| Crystal | Space group | Method | Result |
|---|---|---|---|
| orthorhombic In2PtSc | Cmcm | r²SCAN | unit cell volume 330.2 Å³; number of formula units Z 4 |
| orthorhombic SiGe2N4 | Imma | MACE-MPA-0 (machine-learned potential) | conventional cell volume 267.0 Å³; number of atoms in the cell 28; volume per atom 9.534 Å³ |
| ZrW2TiSi4 | Pmm2 | SevenNet-0 (machine-learned potential) | volume of the unit cell 126.1 Å³; number of atoms in the cell 8; volume per atom 15.76 Å³ |
| hexagonal ZnAgHf4N2 | P-6m2 | PBEsol | cell volume (8 atoms) 123.9 Å³; volume per atom 15.49 Å³ |
| tetragonal AuZr2Sb3 | P-4m2 | r²SCAN+rVV10 | volume of the conventional unit cell (Z = 1) 153.7 Å³ |
| rhombohedral RhAuTe2 | R-3m | PBEsol | volume of the conventional unit cell (hexagonal axes) 316.2 Å³; number of atoms in the cell 12 |
| monoclinic BiAsSb6Se12 | Pm | PBE+D3(BJ) | unit cell volume 520.4 Å³; number of atoms in the cell 20; volume per atom 26.02 Å³ |
| Zn3PbTe4 | P-43m | SevenNet-l3i5+D3(BJ) (machine-learned potential) | unit cell volume 256.6 Å³; number of atoms in the cell 8 |